First-principles data

[r2SCAN] Cr₃GeN [No. 113]: energy above the ground-state hull = 33 meV atom⁻¹, atomization energy per atom = 4.14 eV atom⁻¹, electronic density of states at the Fermi level N(EF) = 0.47 per eV per atom, unenhanced Sommerfeld coefficient γ = 5.55 mJ/(mol K²), mass per unit volume = 6.41 g cm⁻³
[r2SCAN] Y₄RhIn₁₂ [No. 229]: energy above the ground-state hull = 27 meV atom⁻¹, atomization energy per atom = 3.52 eV atom⁻¹, electronic density of states at the Fermi level N(EF) = 0.27 per eV per atom, unenhanced Sommerfeld coefficient γ = 10.9 mJ/(mol K²), mass per unit volume = 7.50 g cm⁻³
[r2SCAN+rVV10] Sb₃Te [No. 25]: energy above the ground-state hull = 86 meV atom⁻¹, atomization energy per atom = 2.69 eV atom⁻¹, electronic density of states at the Fermi level N(EF) = 0.51 per eV per atom, unenhanced Sommerfeld coefficient γ = 4.84 mJ/(mol K²), mass per unit volume = 6.74 g cm⁻³, formation energy with SOC = 0.033 eV atom⁻¹
[r2SCAN] CrFe [No. 67]: energy above the ground-state hull = 192 meV atom⁻¹, atomization energy per atom = 3.88 eV atom⁻¹, electronic density of states at the Fermi level N(EF) = 0.67 per eV per atom, unenhanced Sommerfeld coefficient γ = 3.16 mJ/(mol K²), mass per unit volume = 7.85 g cm⁻³
[r2SCAN] Cs3K2OsO6 [C2/m]: energy above the ground-state hull = 12 meV atom⁻¹, atomization energy per atom = 3.90 eV atom⁻¹, electronic density of states at the Fermi level N(EF) = 0.28 per eV per atom, unenhanced Sommerfeld coefficient γ = 7.9 mJ/(mol K²), mass per unit volume = 5.42 g cm⁻³, formation energy with SOC = -1.493 eV atom⁻¹
[r2SCAN] LaFe₄B₄ [No. 86]: energy above the ground-state hull = 69 meV atom⁻¹, atomization energy per atom = 5.54 eV atom⁻¹, electronic density of states at the Fermi level N(EF) = 0.47 per eV per atom, unenhanced Sommerfeld coefficient γ = 9.99 mJ/(mol K²), mass per unit volume = 6.75 g cm⁻³
[r2SCAN] Mg4InGa2 [R-3m]: energy above the ground-state hull = 79 meV atom⁻¹, atomization energy per atom = 2.21 eV atom⁻¹, electronic density of states at the Fermi level N(EF) = 0.28 per eV per atom, unenhanced Sommerfeld coefficient γ = 4.62 mJ/(mol K²), mass per unit volume = 3.89 g cm⁻³
[r2SCAN] CoNiGa₂ [No. 123]: energy above the ground-state hull = 35 meV atom⁻¹, atomization energy per atom = 4.04 eV atom⁻¹, electronic density of states at the Fermi level N(EF) = 0.35 per eV per atom, unenhanced Sommerfeld coefficient γ = 3.32 mJ/(mol K²), mass per unit volume = 9.02 g cm⁻³
[r2SCAN+U] FrNi(CO₃)₂ [No. 148]: energy above the ground-state hull = 48 meV atom⁻¹, electronic density of states at the Fermi level N(EF) = 0.20 per eV per atom, unenhanced Sommerfeld coefficient γ = 4.7 mJ/(mol K²), mass per unit volume = 4.64 g cm⁻³, formation energy with SOC = -1.496 eV atom⁻¹
[r2SCAN] TaWB [No. 63]: energy above the ground-state hull = 21 meV atom⁻¹, atomization energy per atom = 7.96 eV atom⁻¹, electronic density of states at the Fermi level N(EF) = 0.29 per eV per atom, unenhanced Sommerfeld coefficient γ = 2.04 mJ/(mol K²), mass per unit volume = 16.22 g cm⁻³, formation energy with SOC = -0.592 eV atom⁻¹
[r2SCAN] Li6HgSn [R-3m]: energy above the ground-state hull = 11 meV atom⁻¹, atomization energy per atom = 2.01 eV atom⁻¹, electronic density of states at the Fermi level N(EF) = 0.32 per eV per atom, unenhanced Sommerfeld coefficient γ = 6.08 mJ/(mol K²), mass per unit volume = 4.27 g cm⁻³, formation energy with SOC = -0.379 eV atom⁻¹
[r2SCAN] TaGa₂Al [No. 139]: energy above the ground-state hull = 66 meV atom⁻¹, atomization energy per atom = 4.53 eV atom⁻¹, electronic density of states at the Fermi level N(EF) = 0.15 per eV per atom, unenhanced Sommerfeld coefficient γ = 1.44 mJ/(mol K²), mass per unit volume = 9.33 g cm⁻³, formation energy with SOC = -0.222 eV atom⁻¹